Calculated properties

face-centered cubic platinum(111) on top of scheelite-type calcium tungstate (112), fit 2 by r2SCAN+rVV10 with HSE06 band edges (remark: this method failed a lab check: a barrier's change between two metals on one substrate) -> electron barrier 2.16 eV, hole barrier 3.42 eV
AgYSrTe2Se in Cmcm, #63 by HSE -> electronic permittivity 7.48, refractive index 2.73, birefringence 0.069, reflectance below the gap 0.216, electronic polarisability 27.9 Å³ per formula unit
hafnium(IV) telluride in R-3m, #166, two-dimensional crystal, 2-layer stack by r2SCAN+D3(BJ) -> cleavage energy 0.32 J/m²
CuSr2SbS5 in Cmc2_1, #36 by r²SCAN -> shear modulus 22.3 GPa, Young's modulus 57.8 GPa, Poisson ratio 0.29, density 4.16 g/cm³, hydrostatic bulk modulus 44.5 GPa, universal anisotropy index 1.5
Ni7Sc in P-6m2, #187, Pd_Ni (site 3 of 3), site fraction 1/21 by GGA-PBEsol -> density of states within about 0.4 eV of the Fermi level 1.329 states/eV per atom, spin polarisation near the Fermi level -39.50 %, net spin moment of the cell 7.027 μB, largest spin moment on one atom 0.468 μB
SrGe2Br6 in C2/m, #12 by rev-vdW-DF2 -> calculated band gap 2.45 eV
Co3AsO8 in C2/m by r2SCAN+U and HSE06 -> strongest infrared line 562 cm-1, strongest infrared line's intensity 1731 km/mol, total infrared intensity 8115 km/mol, highest polar longitudinal frequency 710 cm-1
NiCu2AsS4 in I-42m, #121, Ag_Cu, site fraction 1/8 by HSE -> density of states within about 0.4 eV of the Fermi level 0.332 states/eV per atom
KIn2Br3 in I4/mmm by r2SCAN+rVV10 -> volume 35.1 Å³ per atom
ScZrPdPt in F-43m by r²SCAN -> mean Bader basin volume (Sc) 10.5 Å³, mean Bader basin volume (Zr) 13.8 Å³, mean Bader basin volume (Pd) 22.2 Å³, mean Bader basin volume (Pt) 26.4 Å³
C18H10Se4 in P-1, on the lattice of C18H10Te4 by rVV10 -> calculated smallest direct gap 0.414 eV
FeAgLiBr5 in C2/c, #15 by HSE -> sizes of the largest moments within atomic spheres (Fe) 3.90 μB, sizes of the largest moments within atomic spheres (Br) 0.14 μB
TiDyO3Cl in C2/m, #12 by r2SCAN shifted to the HSE06 gap -> refractive index at long wavelengths 2.02, electronic permittivity 4.07, refractive index at 589 nm 2.06, birefringence at long wavelengths 0.052, birefringence at 589 nm 0.059, Abbe number 32
AlMgY3 in Cmcm, #63 by r²SCAN -> formation energy -0.24 eV per atom
hexagonal potassium silicofluoride by r2SCAN with spin–orbit coupling -> valence spin splitting 0.00 meV, conduction spin splitting 0.00 meV
AgCu2 in Cmcm, #63, fixed Cu2In cell by vdW-DF3-opt1 -> density of states within about 0.2 eV of the Fermi level 0.321 states/eV per atom
AgHTe in P2_1/m, #11 by optB88-vdW -> volume 21.1 Å³ per atom
Nb2Ta4C3 in P3m1, #156 by HSE -> density of states within about 0.2 eV of the Fermi level 0.206 states/eV per atom
K2Tl2IrO6 in C2/m by r²SCAN -> log moment slope with log volume 0.26, hydrostatic bulk modulus 60.0 GPa
Sn2Cu2InAg3 in Amm2, #38 by r²SCAN -> volume 18.6 Å³ per atom
Co3AgAu3 in I4mm by GGA-PBEsol -> net magnetic moment 0.73 μB per atom
ScAuS2 in P2/c, #13 by r²SCAN -> electron density of states mass 1.1 m_e, effective density of conduction states at 300 K 2.9e+19 per cm³, distance to the next conduction band 0.00 eV, hole mass 0.62 m_e, hole density of states mass 1.1 m_e, effective density of valence states at 300 K 3e+19 per cm³
Sn2Au4Ca3 in C2/m, #12 by r²SCAN (remark: metallic, and in good metals electrons carry most of the heat) -> bulk over shear modulus 2.49, longitudinal sound speed 3.31 km/s, transverse sound speed 1.69 km/s, mean sound speed 1.90 km/s, Debye temperature 197 K, minimum lattice thermal conductivity 0.45 W/(m K)
CaCuAs in P63/mmc, Tb on Ca's site, in the growth that favours it most by r2SCAN with HSE06 band edges -> formation energy with Fermi level in mid gap 1.05 eV
RuCuBr6 in C2/m, #12 by r2SCAN+rVV10 -> energy above hull 3 meV/atom, cohesive energy 2.83 eV/atom, density 5.02 g/cm³
Sb4Te3 in R-3m, #166 by r2SCAN+rVV10 (remark: without LO-TO splitting) -> highest zone-center phonon frequency 177 cm⁻¹
GaFeY2C in P4/mmm, #123 by r²SCAN -> reflectance (450 nm) 48 %, reflectance (550 nm) 50 %, reflectance (633 nm) 50 %, reflectance (650 nm) 49 %
PtScB4 in Pbam, #55 by r²SCAN -> states at Fermi level with spin-orbit coupling 0.28 per eV per atom, cohesive energy with spin-orbit coupling 6.13 eV/atom
ordered Sr0.75Ca0.25Se in Pm-3m, #221, under +2.25% shear between [110] and [001] by GGA-PBEsol -> static dielectric constant 12.8
Mg2Sc6C in Fm-3m, #225 by r²SCAN -> Curie temperature 1.4 K, mean field temperature 8.8 K, Curie Weiss temperature 6.2 K
HfCaCl6 in P-31c, #163 by r2SCAN+rVV10 -> shear modulus 6.6 GPa, Young's modulus 17.2 GPa, Poisson ratio 0.30, density 3.19 g/cm³, hydrostatic bulk modulus 13.3 GPa, universal anisotropy index 0.84
Fm-3m MgO(100) on R-3m Bi2Te3(0001) by r2SCAN+rVV10 -> work of separation 0.315 J/m², shortest distance across 3.36 Å, interface dipole -0.320 eV